Calculated properties

## ZrFeAl (Imma)
r2SCAN results
conventional cell volume (Z = 4): 194.2 Å³
volume per atom: 16.18 Å³

## NaCl-type SnS
PBEsol results
volume of the unit cell (8 atoms): 189.5 Å³

## rock-salt HfC (Fm-3m)
r2SCAN+D4 results
unit cell volume: 99.44 Å³
number of formula units Z: 4

## Ti5W3B4N4 (Pmm2)
r2SCAN results
volume of the conventional unit cell (16 atoms): 159.7 Å³

## TiGe2O6 (C2)
PBE results
unit cell volume (18 atoms): 283.3 Å³
volume per atom: 15.74 Å³

## RbIF (I4/mmm)
PET-MAD-S 1.6 (machine-learned potential) results
cell volume V: 363.2 Å³
number of formula units Z: 4
volume per atom: 30.27 Å³

## Ni6PdPt (P4/mmm)
r2SCAN results
cell volume: 94.48 Å³
number of atoms in the cell: 8

## In(OH)3 (R-3)
r2SCANh results
conventional cell volume (hexagonal axes, Z = 12): 758.5 Å³
volume per atom: 9.030 Å³

## NaBaCdSb (F-43m)
PBEsol results
conventional cell volume: 500.1 Å³
number of atoms in the cell: 16

## monoclinic GaTe (C2/m)
vdW-DF2 results
unit cell volume (24 atoms): 841.4 Å³
volume per atom: 35.06 Å³

## In3AsSb2 (Imm2)
PBEsol results
unit cell volume (12 atoms): 385.2 Å³

## KIrTe2 (P-3m1)
r2SCAN+D3(BJ)-ATM results
volume of the conventional unit cell: 111.0 Å³
number of formula units Z: 1